Computed values

We ran DD-r2SCANH with spin-orbit coupling on antifluorite Na2Po and found that its excess of the least direct gap over the band gap by DD-r2SCANH is 0.00 eV.